Simulation summary

HSE06+D3 run on Tl3TaS4 [I-43m, cubic] finished: unit cell volume (16 atoms) = 434.4 Å³
DFT (PBEsol) run on Li2AgSb [F-43m, cubic] finished: volume of the unit cell = 280.4 Å³, number of formula units Z = 4, volume per atom = 17.53 Å³
DFT (r2SCAN) run on BaCa5O6 [C2/m] finished: unit-cell volume (24 atoms) = 363.3 Å³
DFT (r2SCAN) run on La4In2S [C2/m, monoclinic] finished: unit cell volume (14 atoms) = 452.9 Å³
SevenNet-l3i5 (machine-learned potential) run on Zn3In2O6 [R3m, rhombohedral] finished: unit cell volume (hexagonal axes, 33 atoms) = 439.0 Å³
DFT (PBE) run on rock salt PbTe [Fm-3m, cubic] finished: conventional cell volume (Z = 4) = 283.4 Å³, volume per atom = 35.43 Å³
vdW-DF3-opt2 run on spinel MnCr2S4 [Fd-3m, cubic] finished: volume of the conventional unit cell (56 atoms) = 986.7 Å³
DFT (r2SCAN) run on SrTiC [P4/nmm] finished: unit cell volume (Z = 16) = 1256 Å³, volume per atom = 26.17 Å³